Calculations on sodium nickel manganese oxide (Na2NiMnO4) (P2/m) with r2SCAN+U yield a magnetisation μ_0M of 0.14 T.
Calculations on barium manganese ruthenium oxide (Ba2MnRuO6) (C2/m) with r2SCAN+U yield a magnetisation μ_0M of 0.087 T.